Simulation summary

[r²SCAN] Eu₃Si₂S₈ (space group R3̄c): nearest neighbours (Si–S) = 2.12 Å, nearest neighbours (Eu–S) = 2.84 Å
[r²SCAN] BaNiF6 (space group R-3m): nearest neighbours (Ni–F) = 1.78 Å, nearest neighbours (Ba–F) = 2.80 Å
[r2SCAN+rVV10] K₃La₂AcS₆ (space group C2/m): nearest neighbours (La–S) = 2.92 Å, nearest neighbours (Ac–S) = 2.98 Å, nearest neighbours (K–S) = 3.20 Å
[r²SCAN] Ca₂MgWO₆ (space group C2/m): nearest neighbours (W–O) = 1.92 Å, nearest neighbours (Mg–O) = 2.04 Å, nearest neighbours (Ca–O) = 2.31 Å
[r²SCAN] Rh₃In₃Ga (space group R3̄m): nearest neighbours (Rh–Ga) = 2.70 Å, nearest neighbours (Rh–In) = 2.70 Å
[r²SCAN] EuGa₂O₄ (space group Ama2): nearest neighbours (Ga–O) = 1.83 Å, nearest neighbours (Eu–O) = 2.44 Å
[r²SCAN] La6Ir3Ga (space group P21/m): nearest neighbours (La–Ir) = 2.81 Å, nearest neighbours (La–Ga) = 3.23 Å
[r²SCAN] CaTaNbO₆ (space group P3̄1c): nearest neighbours (Nb–O) = 1.99 Å, nearest neighbours (Ta–O) = 1.99 Å, nearest neighbours (Ca–O) = 2.40 Å
[r²SCAN] Ba₂Mg₄ZnIn₃ (space group P4̄m2): nearest neighbours (Mg–In) = 2.86 Å, nearest neighbours (Mg–Zn) = 2.86 Å, nearest neighbours (Ba–In) = 3.78 Å
[r2SCAN+rVV10] C₁₀H₁₈N₄O₄S₃ (space group P1̄): nearest neighbours (C–H) = 1.09 Å, nearest neighbours (C–O) = 1.21 Å, nearest neighbours (C–N) = 1.29 Å, nearest neighbours (N–S) = 1.68 Å, nearest neighbours (C–S) = 1.74 Å
[r2SCAN+rVV10] TlCuZrTe2S (space group Cmcm): nearest neighbours (Cu–S) = 2.32 Å, nearest neighbours (Cu–Te) = 2.59 Å, nearest neighbours (Zr–S) = 2.65 Å, nearest neighbours (Tl–S) = 3.28 Å
[r²SCAN] Cs₂SeF₆ (space group P3̄m1): nearest neighbours (Se–F) = 1.95 Å, nearest neighbours (Cs–F) = 3.16 Å
[r²SCAN] Ni₂PtAu (space group P4/nmm): nearest neighbours (Ni–Ni) = 2.42 Å, nearest neighbours (Ni–Pt) = 2.60 Å, nearest neighbours (Ni–Au) = 2.69 Å
[r2SCAN+rVV10] Ga2TeSeS (space group Cc): nearest neighbours (Ga–S) = 2.22 Å, nearest neighbours (Ga–Se) = 2.46 Å, nearest neighbours (Ga–Te) = 2.61 Å
[r2SCAN+rVV10] AgNO₂ (space group C2): nearest neighbours (N–O) = 1.25 Å, nearest neighbours (Ag–N) = 2.24 Å
[r²SCAN] Cs2Sn(PO4)2 (space group P-3): nearest neighbours (P–O) = 1.52 Å, nearest neighbours (Sn–O) = 2.04 Å, nearest neighbours (Cs–O) = 2.99 Å